Computed values

| formula | symmetry | functional | remark | result |
|---|---|---|---|---|
| Ni(111) on Sr-ended SrHfO3(010) (orthorhombic perovskite structure) | - | r2SCAN+rVV10 | this method failed a lab check: a work of adhesion's change between two substrates | W_sep 1.27 J/m²; work of adhesion (capped at twice the metal surface energy) 1.27 J/m²; equilibrium wetting angle θeq 119 ° |
| C15H13MnNO5 | P-1 | r2SCAN+rVV10 | - | convex hull distance ΔE_hull 205 meV per atom; atomization energy per atom 5.16 eV/atom; crystal density 1.65 g/cm3 |